Calculated properties

DFT-LDA run on zinc-blende SnC (F-43m) finished: conventional cell volume (8 atoms) = 126.8 Å³
PET-MAD-S 1.6 (machine-learned potential) run on Ga2Al4P3As3 (P3m1) finished: unit cell volume (12 atoms) = 260.0 Å³
PET-OMat-S (machine-learned potential) run on antifluorite Mg2Sn (Fm-3m) finished: unit cell volume = 315.2 Å³, number of formula units Z = 4
r2SCAN+D3(BJ)-ATM run on As5 Ga4 In1 (Imm2) finished: unit cell volume = 470.9 Å³, number of atoms in the cell = 20
r2SCAN meta-GGA run on K1 P1 Zn1 (P6_3/mmc) finished: unit cell volume (6 atoms) = 145.0 Å³, volume per atom = 24.16 Å³
r2SCAN+rVV10 run on Te6 Th1 Zr2 (R-3) finished: unit cell volume (hexagonal axes, 27 atoms) = 919.3 Å³
r2SCAN meta-GGA run on GdMg2Cu (Cmcm) finished: conventional cell volume = 348.2 Å³, number of atoms in the cell = 16, volume per atom = 21.76 Å³
SevenNet-l3i5 (machine-learned potential) run on Ba3 O9 Sc4 (R-3m) finished: cell volume (hexagonal axes) = 712.3 Å³, number of formula units Z = 3
r2SCAN+rVV10 run on P5 Pd3 Ru1 (Pc) finished: cell volume (Z = 8) = 1120 Å³, volume per atom = 15.56 Å³
r2SCAN meta-GGA run on Na2 O6 Ru1 Ta1 (P2_1/c) finished: cell volume = 225.0 Å³, number of formula units Z = 2, volume per atom = 11.25 Å³
DFT-LDA run on As1 Ga1 In1 Sb1 (Pmm2) finished: unit cell volume (4 atoms) = 110.9 Å³, volume per atom = 27.72 Å³
r2SCAN meta-GGA run on D8m W5Si3 finished: unit-cell volume = 457.0 Å³, number of atoms in the cell = 32, volume per atom = 14.28 Å³
r2SCAN meta-GGA run on O24 Sn13 (P4_2/m) finished: cell volume V = 950.9 Å³, number of atoms in the cell = 74, volume per atom = 12.85 Å³
r2SCAN meta-GGA run on Ba2GdCu3O6 (P4/mmm) finished: unit cell volume (Z = 1) = 177.5 Å³
GFN1-xTB (tight binding) run on Ge3 Si1 (P3m1) finished: unit-cell volume = 189.7 Å³, number of formula units Z = 2
rev-vdW-DF2 run on Sn4Zn4Te3Se5 (Cmm2) finished: unit-cell volume = 909.1 Å³, number of atoms in the cell = 32, volume per atom = 28.41 Å³
PET-MAD-S 1.6+D3(BJ) (machine-learned potential) run on alpha-CdSO4 finished: cell volume V (Z = 2) = 144.7 Å³, volume per atom = 12.06 Å³
GGA-PBEsol run on As1 Mn1 Mo1 P1 (P3m1) (remark: not the ground state) finished: cell volume (Z = 1) = 56.01 Å³
GGA-PBEsol run on Hf2ZnC (R-3m) finished: unit cell volume (hexagonal axes, Z = 3) = 188.0 Å³
GGA-PBEsol run on C1 Nb1 Ru1 (P4/nmm) finished: unit cell volume (Z = 2) = 72.34 Å³
optB88-vdW run on Ag5 Cu1 (P-3m1) finished: cell volume V (6 atoms) = 100.5 Å³
GGA-PBEsol run on Cu4ZnSn (C2/m) finished: unit cell volume = 161.9 Å³, number of atoms in the cell = 12
r2SCAN meta-GGA run on Zr9Al8C6 (P-3) finished: conventional cell volume = 363.2 Å³, number of formula units Z = 1
AM05 run on ZrPdGe (P63mc) finished: volume of the conventional unit cell (6 atoms) = 103.8 Å³